Formula & Space group & measured & Functional & Calculated G0W0+BSE optical gap [eV] & Lowest G₀W₀-BSE excitation energy at Q = 0 [eV] & Calculated exciton binding energy included in the optical gap [eV] \\
\hline
BaB2O4 & R-3c & BaB2O4 (R3c): band gap = 6.2 eV (direct) & G0W0 with the Bethe-Salpeter equation (from r²SCAN) & 6.63 & 6.73 & 0.86 \\